compound & symmetry & case & functional & result \\
\hline
La2CaSe4 & P2/m, monoclinic & at 600 K & r2SCAN+rVV10 & median heat-carrier speed in the most thermally conductive direction 1.4 km s⁻¹; median heat-carrier lifetime in the most thermally conductive direction 5.8 ps \\
MgSn2O3 & Pnma & at 300 K & r2SCAN meta-GGA & median speed of the phonons responsible for heat conduction along the hardest heat-flow direction 1.6 km s⁻¹; median relaxation time of heat-carrying phonons along the lowest-κ direction 16 ps \\
GeSiSe3 & C2/m, monoclinic & at 600 K & r2SCAN+rVV10 & median speed of the phonons responsible for heat conduction along the hardest heat-flow direction 1.1 km s⁻¹; median relaxation time of heat-carrying phonons along the lowest-κ direction 13 ps \\
GaMnCa2S5 & Cmc21, orthorhombic & at 600 K & r2SCAN meta-GGA & median heat-carrier speed in the most thermally conductive direction 1.9 km s⁻¹; median heat-carrier lifetime in the most thermally conductive direction 1.7 ps \\
InGa3Se4 & P63mc & at 300 K & r2SCAN+rVV10 & median speed of the phonons responsible for heat conduction along the hardest heat-flow direction 1.3 km s⁻¹; median relaxation time of heat-carrying phonons along the lowest-κ direction 76 ps \\
Hf2N2Se & P63/mmc, hexagonal & at 600 K & r2SCAN meta-GGA & median heat-carrier speed in the most thermally conductive direction 1.7 km s⁻¹; median heat-carrier lifetime in the most thermally conductive direction 7.6 ps \\
ScNaP2S6 & Fdd2, orthorhombic & at 600 K & r2SCAN meta-GGA & median speed of the phonons responsible for heat conduction along the hardest heat-flow direction 1.3 km s⁻¹; median relaxation time of heat-carrying phonons along the lowest-κ direction 3.4 ps \\
PtBaTeO6 & P312, trigonal & at 300 K & r2SCAN meta-GGA & median heat-carrier speed in the most thermally conductive direction 2.0 km s⁻¹; median heat-carrier lifetime in the most thermally conductive direction 13 ps \\
Ge3O4 & P42/mbc, tetragonal & at 300 K & r2SCAN meta-GGA & median speed of the phonons responsible for heat conduction along the hardest heat-flow direction 2.4 km s⁻¹; median relaxation time of heat-carrying phonons along the lowest-κ direction 25 ps \\
CoSr2O2Cl2 & I4/mmm, tetragonal & at 600 K & r2SCAN+U & median heat-carrier speed in the most thermally conductive direction 2.7 km s⁻¹; median heat-carrier lifetime in the most thermally conductive direction 2.5 ps \\
Yb3NdS6 & P21/m, monoclinic & at 300 K & r2SCAN+rVV10 & median heat-carrier speed in the most thermally conductive direction 1.4 km s⁻¹; median heat-carrier lifetime in the most thermally conductive direction 13 ps \\
Bi2Se3 & P21/m & at 300 K & r2SCAN+rVV10 & median speed of the phonons responsible for heat conduction along the hardest heat-flow direction 0.83 km s⁻¹; median relaxation time of heat-carrying phonons along the lowest-κ direction 31 ps \\